Simulation summary

r2SCAN gives VNi7 [Fm-3m] a vanadium 3d density of states at the Fermi energy per eV per vanadium atom of 0.70 and a nickel 3d density of states at the Fermi energy per eV per nickel atom of 0.83.
r2SCAN gives tetragonal SrMg<sub>2</sub>Ge<sub>2</sub> [#139] a strontium 4d density of states at the Fermi energy per eV per strontium atom of 0.24, a germanium 4s density of states at the Fermi energy per eV per germanium atom of 0.039 and a germanium 4p density of states at the Fermi energy per eV per germanium atom of 0.30.
r2SCAN gives monoclinic BaNi<sub>3</sub>Ga<sub>2</sub> [#12] a barium 5d density of states at the Fermi energy per eV per barium atom of 0.39, a nickel 3d density of states at the Fermi energy per eV per nickel atom of 0.59, a gallium 4s density of states at the Fermi energy per eV per gallium atom of 0.047 and a gallium 4p density of states at the Fermi energy per eV per gallium atom of 0.36.
r2SCAN predicts that Ba3RhIn3 [C2/m] has a barium 5d density of states at the Fermi energy per eV per barium atom of 0.43, a rhodium 4d density of states at the Fermi energy per eV per rhodium atom of 0.49, an indium 5s density of states at the Fermi energy per eV per indium atom of 0.038 and an indium 5p density of states at the Fermi energy per eV per indium atom of 0.61.
r2SCAN gives orthorhombic ScZnIn<sub>2</sub> [#40] a scandium 3d density of states at the Fermi energy per eV per scandium atom of 0.64, a zinc 3d density of states at the Fermi energy per eV per zinc atom of 0.006, an indium 5s density of states at the Fermi energy per eV per indium atom of 0.033 and an indium 5p density of states at the Fermi energy per eV per indium atom of 0.19.
r2SCAN predicts that orthorhombic Ta<sub>6</sub>VRu<sub>5</sub> [#65] has a tantalum 5d density of states at the Fermi energy per eV per tantalum atom of 0.61, a vanadium 3d density of states at the Fermi energy per eV per vanadium atom of 0.27 and a ruthenium 4d density of states at the Fermi energy per eV per ruthenium atom of 0.69.
r2SCAN predicts that Ti4Nb2In3C3 [C2/c] has a titanium 3d density of states at the Fermi energy per eV per titanium atom of 0.76, a niobium 4d density of states at the Fermi energy per eV per niobium atom of 0.73, an indium 5s density of states at the Fermi energy per eV per indium atom of 0.014, an indium 5p density of states at the Fermi energy per eV per indium atom of 0.11 and a carbon 2p density of states at the Fermi energy per eV per carbon atom of 0.031.
r2SCAN gives monoclinic ordered PtGe<sub>0.25</sub>Si<sub>0.75</sub> [#6] a platinum 5d density of states at the Fermi energy per eV per platinum atom of 0.19, a germanium 4s density of states at the Fermi energy per eV per germanium atom of 0.073, a germanium 4p density of states at the Fermi energy per eV per germanium atom of 0.18 and a silicon 3p density of states at the Fermi energy per eV per silicon atom of 0.16.
r2SCAN predicts that tetragonal Mg<sub>2</sub>IrAu [#123] has an iridium 5d density of states at the Fermi energy per eV per iridium atom of 0.22 and a gold 5d density of states at the Fermi energy per eV per gold atom of 0.034.
r2SCAN predicts that tetragonal Sr<sub>2</sub>Pd<sub>3</sub>AuGa<sub>4</sub> [#115] has a strontium 4d density of states at the Fermi energy per eV per strontium atom of 0.48, a palladium 4d density of states at the Fermi energy per eV per palladium atom of 0.22, a gold 5d density of states at the Fermi energy per eV per gold atom of 0.12, a gallium 4s density of states at the Fermi energy per eV per gallium atom of 0.067 and a gallium 4p density of states at the Fermi energy per eV per gallium atom of 0.59.
r2SCAN predicts that orthorhombic Y<sub>3</sub>Zn<sub>9</sub>Si<sub>2</sub> [#71] has an yttrium 4d density of states at the Fermi energy per eV per yttrium atom of 0.80, a zinc 3d density of states at the Fermi energy per eV per zinc atom of 0.010 and a silicon 3p density of states at the Fermi energy per eV per silicon atom of 0.17.
r2SCAN gives tetragonal Sc<sub>3</sub>ZrO [#123] a scandium 3d density of states at the Fermi energy per eV per scandium atom of 1.10, a zirconium 4d density of states at the Fermi energy per eV per zirconium atom of 1.21 and an oxygen 2p density of states at the Fermi energy per eV per oxygen atom of 0.044.
r2SCAN predicts that orthorhombic Ca<sub>2</sub>Al [#62] has a calcium 3d density of states at the Fermi energy per eV per calcium atom of 0.48 and an aluminum 3p density of states at the Fermi energy per eV per aluminum atom of 1.10.
r2SCAN gives tetragonal Fe<sub>3</sub>Co<sub>4</sub>Ge [#123] an iron 3d density of states at the Fermi energy per eV per iron atom of 0.22, a cobalt 3d density of states at the Fermi energy per eV per cobalt atom of 0.13, a germanium 4s density of states at the Fermi energy per eV per germanium atom of 0.042 and a germanium 4p density of states at the Fermi energy per eV per germanium atom of 0.23.
r2SCAN predicts that Mg2PtZn6 [P-3m1] has a platinum 5d density of states at the Fermi energy per eV per platinum atom of 0.21 and a zinc 3d density of states at the Fermi energy per eV per zinc atom of 0.007.
r2SCAN predicts that tetragonal LaMnAgGe<sub>2</sub> [#119] has a lanthanum 5d density of states at the Fermi energy per eV per lanthanum atom of 0.57, a lanthanum 4f density of states at the Fermi energy per eV per lanthanum atom of 0.085, a manganese 3d density of states at the Fermi energy per eV per manganese atom of 0.47, a silver 4d density of states at the Fermi energy per eV per silver atom of 0.074, a germanium 4s density of states at the Fermi energy per eV per germanium atom of 0.034 and a germanium 4p density of states at the Fermi energy per eV per germanium atom of 0.23.
r2SCAN predicts that orthorhombic YMn2PN [Cmcm] has an yttrium 4d density of states at the Fermi energy per eV per yttrium atom of 0.29, a manganese 3d density of states at the Fermi energy per eV per manganese atom of 0.70, a phosphorus 3p density of states at the Fermi energy per eV per phosphorus atom of 0.14 and a nitrogen 2p density of states at the Fermi energy per eV per nitrogen atom of 0.075.
r2SCAN predicts that rhombohedral Y<sub>4</sub>GeS<sub>3</sub> [#166] has an yttrium 4d density of states at the Fermi energy per eV per yttrium atom of 0.42, a germanium 4s density of states at the Fermi energy per eV per germanium atom of 0.002, a germanium 4p density of states at the Fermi energy per eV per germanium atom of 0.12 and a sulfur 3p density of states at the Fermi energy per eV per sulfur atom of 0.052.
r2SCAN predicts that ScFe2Ga2C [P4/mmm] has a scandium 3d density of states at the Fermi energy per eV per scandium atom of 0.91, an iron 3d density of states at the Fermi energy per eV per iron atom of 0.88, a gallium 4s density of states at the Fermi energy per eV per gallium atom of 0.021, a gallium 4p density of states at the Fermi energy per eV per gallium atom of 0.19 and a carbon 2p density of states at the Fermi energy per eV per carbon atom of 0.12.
r2SCAN predicts that Zr5SnSi2 [I4/mcm] has a zirconium 4d density of states at the Fermi energy per eV per zirconium atom of 1.09, a tin 5s density of states at the Fermi energy per eV per tin atom of 0.013, a tin 5p density of states at the Fermi energy per eV per tin atom of 0.14 and a silicon 3p density of states at the Fermi energy per eV per silicon atom of 0.14.
r²SCAN+rVV10 predicts that monoclinic Tl<sub>5</sub>PaS<sub>6</sub> [#12] has a thallium 6s density of states at the Fermi energy per eV per thallium atom of 0.50, a thallium 6p density of states at the Fermi energy per eV per thallium atom of 0.074, a protactinium 6d density of states at the Fermi energy per eV per protactinium atom of 0.75, a protactinium 5f density of states at the Fermi energy per eV per protactinium atom of 0.48 and a sulfur 3p density of states at the Fermi energy per eV per sulfur atom of 0.43.
r2SCAN predicts that monoclinic Cu<sub>3</sub>Ag [#12] has a copper 3d density of states at the Fermi energy per eV per copper atom of 0.098 and a silver 4d density of states at the Fermi energy per eV per silver atom of 0.048.
r²SCAN+rVV10 predicts that rhombohedral SrHfAs<sub>2</sub> [#160] has a strontium 4d density of states at the Fermi energy per eV per strontium atom of 0.10, a hafnium 5d density of states at the Fermi energy per eV per hafnium atom of 0.16, an arsenic 4s density of states at the Fermi energy per eV per arsenic atom of 0.001 and an arsenic 4p density of states at the Fermi energy per eV per arsenic atom of 0.12.
r2SCAN gives orthorhombic CaCu<sub>3</sub>In<sub>2</sub> [#63] a calcium 3d density of states at the Fermi energy per eV per calcium atom of 0.44, a copper 3d density of states at the Fermi energy per eV per copper atom of 0.10, an indium 5s density of states at the Fermi energy per eV per indium atom of 0.065 and an indium 5p density of states at the Fermi energy per eV per indium atom of 0.54.
r²SCAN+rVV10 predicts that orthorhombic La<sub>3</sub>AlC<sub>3</sub> [#51] has a lanthanum 5d density of states at the Fermi energy per eV per lanthanum atom of 0.62, a lanthanum 4f density of states at the Fermi energy per eV per lanthanum atom of 0.070, an aluminum 3p density of states at the Fermi energy per eV per aluminum atom of 0.44 and a carbon 2p density of states at the Fermi energy per eV per carbon atom of 0.19.
r2SCAN predicts that tetragonal YCo<sub>2</sub>Ga<sub>2</sub>B [#123] has an yttrium 4d density of states at the Fermi energy per eV per yttrium atom of 0.56, a cobalt 3d density of states at the Fermi energy per eV per cobalt atom of 0.49, a gallium 4s density of states at the Fermi energy per eV per gallium atom of 0.017, a gallium 4p density of states at the Fermi energy per eV per gallium atom of 0.21 and a boron 2p density of states at the Fermi energy per eV per boron atom of 0.11.
r2SCAN gives tetragonal La<sub>5</sub>Pt<sub>2</sub>As [#140] a lanthanum 5d density of states at the Fermi energy per eV per lanthanum atom of 0.78, a lanthanum 4f density of states at the Fermi energy per eV per lanthanum atom of 0.097, a platinum 5d density of states at the Fermi energy per eV per platinum atom of 0.13, an arsenic 4s density of states at the Fermi energy per eV per arsenic atom of 0.023 and an arsenic 4p density of states at the Fermi energy per eV per arsenic atom of 0.12.
r2SCAN predicts that TiMoB4 [Immm] has a titanium 3d density of states at the Fermi energy per eV per titanium atom of 0.50, a molybdenum 4d density of states at the Fermi energy per eV per molybdenum atom of 0.88 and a boron 2p density of states at the Fermi energy per eV per boron atom of 0.089.
r2SCAN gives orthorhombic Y<sub>3</sub>Pt<sub>4</sub>Ge<sub>4</sub> [#71] an yttrium 4d density of states at the Fermi energy per eV per yttrium atom of 0.46, a platinum 5d density of states at the Fermi energy per eV per platinum atom of 0.24, a germanium 4s density of states at the Fermi energy per eV per germanium atom of 0.015 and a germanium 4p density of states at the Fermi energy per eV per germanium atom of 0.28.
r2SCAN predicts that Pd14PtZn [Amm2] has a palladium 4d density of states at the Fermi energy per eV per palladium atom of 1.18, a platinum 5d density of states at the Fermi energy per eV per platinum atom of 1.33 and a zinc 3d density of states at the Fermi energy per eV per zinc atom of 0.006.
r2SCAN predicts that monoclinic NiBi<sub>2</sub> [#12] has a nickel 3d density of states at the Fermi energy per eV per nickel atom of 0.47, a bismuth 6s density of states at the Fermi energy per eV per bismuth atom of 0.030 and a bismuth 6p density of states at the Fermi energy per eV per bismuth atom of 0.39.
r2SCAN predicts that Ba2Ag3Zn4Sn [P-4m2] has a barium 5d density of states at the Fermi energy per eV per barium atom of 0.91, a silver 4d density of states at the Fermi energy per eV per silver atom of 0.033, a zinc 3d density of states at the Fermi energy per eV per zinc atom of 0.006, a tin 5s density of states at the Fermi energy per eV per tin atom of 0.039 and a tin 5p density of states at the Fermi energy per eV per tin atom of 0.39.